Calculated properties

orthorhombic K8Li3NaP4 [#44] was studied in PET-OMat-S+D3(BJ) (machine-learned potential), where its volume of the unit cell (32 atoms) equals 860.7 Å³.
Within DFT (r2SCAN), BaCu9Al4 [I4/mcm] is found to have a unit cell volume of 834.4 Å³ and a number of formula units Z of 4.
Within PET-OMAD-S (machine-learned potential), chalcopyrite cadmium tin arsenide is found to have a unit cell volume of 448.0 Å³ and a number of formula units Z of 4.
SrCa2Zn6 [P6/mmm] was studied in DFT (r2SCAN), where its volume of the conventional unit cell equals 203.8 Å³ and its number of formula units Z equals 1.
monoclinic MgPd2Sr2 [#12] was studied in DFT (r2SCAN), where its volume of the conventional unit cell (20 atoms) equals 525.4 Å³.
Within PET-OMAD-S (machine-learned potential), monoclinic Br2Ca4PSb [#10] is found to have a volume of the conventional unit cell of 227.5 Å³, a number of formula units Z of 1 and a volume per atom of 28.43 Å³.
tetragonal Br2Cl4Rb2Re [#139] was studied in r2SCAN+rVV10, where its volume of the conventional unit cell equals 511.7 Å³ and its number of atoms in the cell equals 18.
Cr2TiO4 [I41/amd] was studied in r2SCAN+U, where its unit-cell volume equals 344.4 Å³ and its number of formula units Z equals 4.
Within PET-OMat (a learned potential that was trained on PBE), at its own relaxed structure and not DFT's, antifluorite sodium oxide is found to have a volume of the conventional unit cell (12 atoms) of 174.6 Å³.
Within r2SCAN-L, orthorhombic AlGaK4Li2P4 [#23] is found to have a unit cell volume of 545.3 Å³ and a number of atoms in the cell of 24.
Within DFT (r2SCAN), orthorhombic CMn2PZr [#63] is found to have a unit cell volume (Z = 4) of 252.6 Å³.
orthorhombic Al6Rh5Ru [#65] was studied in r2SCAN+rVV10, where its cell volume V (Z = 2) equals 314.1 Å³.
Within DFT (r2SCAN), orthorhombic IrMgZn [#38] is found to have a conventional cell volume (Z = 4) of 175.3 Å³ and a volume per atom of 14.60 Å³.
tetragonal Bi2Hf5Ir [#140] was studied in DFT (r2SCAN), where its unit-cell volume (Z = 4) equals 693.8 Å³.
Within r2SCAN+rVV10, monoclinic Cl4In2KTl [#10] is found to have a conventional cell volume (Z = 1) of 252.0 Å³.
Within PBEsol+D3(BJ), tetragonal CdF2I2Rb2 [#139] is found to have a conventional cell volume of 365.8 Å³ and a number of atoms in the cell of 14.
Within DFT (r2SCAN), orthorhombic silver selenide (Ag2Se) [#62] is found to have a volume of the unit cell (Z = 4) of 244.8 Å³ and a volume per atom of 20.40 Å³.
monoclinic O12ScY7 [#15] was studied in hybrid DFT (HSE06), where its volume of the conventional unit cell equals 1156 Å³ and its number of formula units Z equals 4.
KCaF3 [R3c] was studied in r2SCAN0, where its unit-cell volume (hexagonal axes) equals 497.1 Å³ and its number of formula units Z equals 6.
Within DFT (r2SCAN), orthorhombic O6SbTlW [#46] is found to have a volume of the conventional unit cell of 547.9 Å³, a number of formula units Z of 4 and a volume per atom of 15.22 Å³.
tetragonal GaLaOSe2 [#129] was studied in DFT (r2SCAN), where its unit cell volume (10 atoms) equals 214.1 Å³.
monoclinic titanium orthosilicate (TiSiO4) [#14] was studied in DFT (r2SCAN), where its unit cell volume (12 atoms) equals 108.4 Å³.
Within PET-OMAD-S (machine-learned potential), hexagonal CdMoN2 [#186] is found to have a volume of the unit cell (Z = 2) of 93.36 Å³.
Within rev-vdW-DF2, vacancy-ordered double perovskite cesium zirconium bromide is found to have a unit cell volume (Z = 4) of 1275 Å³.